Calculated properties

At the DFT-r2SCAN level, NbMo5 [No. 65] shows an energy above hull of 0.0 meV/atom, a cohesive energy of 5.83 eV/atom, a states at Fermi level of 0.49 per eV per atom, an unenhanced Sommerfeld coefficient of 6.84 mJ/(mol K²) and a density of 9.92 g/cm³.
According to DFT-r2SCAN, ScMn4Si2 [Cmmm] has an energy above hull of 81 meV/atom, a cohesive energy of 4.13 eV/atom, a states at Fermi level of 0.35 per eV per atom, an unenhanced Sommerfeld coefficient of 5.74 mJ/(mol K²) and a density of 5.21 g/cm³.
At the DFT-r2SCAN level, HfZrPd2 [No. 38] shows an energy above hull of 0.0 meV/atom, a cohesive energy of 5.74 eV/atom, a states at Fermi level of 0.53 per eV per atom, an unenhanced Sommerfeld coefficient of 4.96 mJ/(mol K²), a density of 10.69 g/cm³ and a formation energy with spin-orbit coupling of -0.683 eV/atom.
According to DFT-r2SCAN, TaNi4B2 [Cmmm] has an energy above hull of 69 meV/atom, a cohesive energy of 5.95 eV/atom, a states at Fermi level of 0.71 per eV per atom, an unenhanced Sommerfeld coefficient of 11.69 mJ/(mol K²), a density of 10.58 g/cm³ and a formation energy with spin-orbit coupling of -0.388 eV/atom.
According to DFT-r2SCAN, Sc4Ni3Pt [No. 166] has an energy above hull of 5 meV/atom, a cohesive energy of 5.16 eV/atom, a states at Fermi level of 0.67 per eV per atom, an unenhanced Sommerfeld coefficient of 12.56 mJ/(mol K²), a density of 7.08 g/cm³ and a formation energy with spin-orbit coupling of -0.683 eV/atom.
According to DFT-r2SCAN, MoNi2Pt5 [No. 55] has an energy above hull of 60 meV/atom, a cohesive energy of 5.58 eV/atom, a states at Fermi level of 0.90 per eV per atom, an unenhanced Sommerfeld coefficient of 17.04 mJ/(mol K²), a density of 17.37 g/cm³ and a formation energy with spin-orbit coupling of -0.157 eV/atom.
According to DFT-r2SCAN, Mg5HfAu6 [Immm] has an energy above hull of 20 meV/atom, a cohesive energy of 3.54 eV/atom, a states at Fermi level of 0.34 per eV per atom, an unenhanced Sommerfeld coefficient of 9.6 mJ/(mol K²), a density of 11.4 g/cm³ and a formation energy with spin-orbit coupling of -0.602 eV/atom.
According to DFT-r2SCAN, NiRu2PtAl4 [R-3m] has an energy above hull of 46 meV/atom, a cohesive energy of 5.51 eV/atom, a states at Fermi level of 0.37 per eV per atom, an unenhanced Sommerfeld coefficient of 7.04 mJ/(mol K²), a density of 8.98 g/cm³ and a formation energy with spin-orbit coupling of -0.842 eV/atom.
At the DFT-r2SCAN level, Hf2Fe3Ge [No. 166] shows an energy above hull of 40 meV/atom, a cohesive energy of 5.47 eV/atom, a states at Fermi level of 0.39 per eV per atom, an unenhanced Sommerfeld coefficient of 5.52 mJ/(mol K²), a density of 11.3 g/cm³ and a formation energy with spin-orbit coupling of -0.370 eV/atom.
At the DFT-r2SCAN level, Ba4AgGa3 [Pmm2] shows an energy above hull of 50 meV/atom, a cohesive energy of 2.82 eV/atom, a states at Fermi level of 0.91 per eV per atom, an unenhanced Sommerfeld coefficient of 17.12 mJ/(mol K²) and a density of 5.11 g/cm³.
At the DFT-r2SCAN level, V5Mo5Cr2 [No. 12] shows an energy above hull of 70 meV/atom, a cohesive energy of 4.91 eV/atom, a states at Fermi level of 0.64 per eV per atom, an unenhanced Sommerfeld coefficient of 18.2 mJ/(mol K²) and a density of 8.33 g/cm³.
According to DFT-r2SCAN, BaZnGe [No. 194] has an energy above hull of 0.0 meV/atom, a cohesive energy of 3.06 eV/atom, a states at Fermi level of 0.20 per eV per atom, an unenhanced Sommerfeld coefficient of 1.44 mJ/(mol K²) and a density of 5.53 g/cm³.
According to DFT-r2SCAN, Fe6BP2 [P-62m] has an energy above hull of 27 meV/atom, a cohesive energy of 4.82 eV/atom, a states at Fermi level of 0.57 per eV per atom, an unenhanced Sommerfeld coefficient of 11.97 mJ/(mol K²) and a density of 7.24 g/cm³.
At the DFT-r2SCAN level, Y2Au5Al8Si2 [Cmmm] shows an energy above hull of 1 meV/atom, a cohesive energy of 4.37 eV/atom, a states at Fermi level of 0.34 per eV per atom, an unenhanced Sommerfeld coefficient of 13.4 mJ/(mol K²), a density of 7.49 g/cm³ and a formation energy with spin-orbit coupling of -0.679 eV/atom.
At the DFT-r2SCAN level, ZrCoNiGa [No. 216] shows an energy above hull of 19 meV/atom, a cohesive energy of 4.98 eV/atom, a states at Fermi level of 0.18 per eV per atom, an unenhanced Sommerfeld coefficient of 1.64 mJ/(mol K²) and a density of 8.22 g/cm³.
According to DFT-r2SCAN, LiMgPdSn-type MnFeCoGe has an energy above hull of 158 meV/atom, a cohesive energy of 4.17 eV/atom, a states at Fermi level of 0.86 per eV per atom, an unenhanced Sommerfeld coefficient of 8.08 mJ/(mol K²) and a density of 8.30 g/cm³.
According to DFT-r2SCAN, MnPd2Pt5 [No. 139] has an energy above hull of 0.0 meV/atom, a cohesive energy of 5.27 eV/atom, a states at Fermi level of 0.87 per eV per atom, an unenhanced Sommerfeld coefficient of 16.48 mJ/(mol K²), a density of 17.17 g/cm³ and a formation energy with spin-orbit coupling of -0.276 eV/atom.
At the r2SCAN+rVV10 level, Ca2GaBr [No. 11] shows an energy above hull of 0.0 meV/atom, a cohesive energy of 3.40 eV/atom, a states at Fermi level of 0.13 per eV per atom, an unenhanced Sommerfeld coefficient of 1.20 mJ/(mol K²) and a density of 3.55 g/cm³.
According to DFT-r2SCAN, ScCo6Ge4 [P-6m2] has an energy above hull of 49 meV/atom, a cohesive energy of 4.56 eV/atom, a states at Fermi level of 0.58 per eV per atom, an unenhanced Sommerfeld coefficient of 15.0 mJ/(mol K²) and a density of 8.06 g/cm³.
At the DFT-r2SCAN level, HfAu2Zn [No. 123] shows an energy above hull of 70 meV/atom, a cohesive energy of 4.07 eV/atom, a states at Fermi level of 0.43 per eV per atom, an unenhanced Sommerfeld coefficient of 4.04 mJ/(mol K²), a density of 15.22 g/cm³ and a formation energy with spin-orbit coupling of -0.419 eV/atom.
According to DFT-r2SCAN, Ce3Os4Ge13 [No. 105] has an energy above hull of 51 meV/atom, a cohesive energy of 5.09 eV/atom, a states at Fermi level of 0.49 per eV per atom, an unenhanced Sommerfeld coefficient of 23.4 mJ/(mol K²), a density of 9.45 g/cm³ and a formation energy with spin-orbit coupling of -0.346 eV/atom.
At the DFT-r2SCAN level, Sr2Au3Al [Fmmm] shows an energy above hull of 62 meV/atom, a cohesive energy of 3.62 eV/atom, a states at Fermi level of 0.56 per eV per atom, an unenhanced Sommerfeld coefficient of 7.98 mJ/(mol K²), a density of 8.54 g/cm³ and a formation energy with spin-orbit coupling of -0.727 eV/atom.
According to DFT-r2SCAN, ZrRhGe [No. 62] has an energy above hull of 0.0 meV/atom, a cohesive energy of 6.01 eV/atom, a states at Fermi level of 0.62 per eV per atom, an unenhanced Sommerfeld coefficient of 4.35 mJ/(mol K²) and a density of 8.84 g/cm³.
According to DFT-r2SCAN, MgInCr4Se8 [F-43m] has an energy above hull of 12 meV/atom, a cohesive energy of 3.63 eV/atom, a states at Fermi level of 0.43 per eV per atom, an unenhanced Sommerfeld coefficient of 14.0 mJ/(mol K²) and a density of 5.13 g/cm³.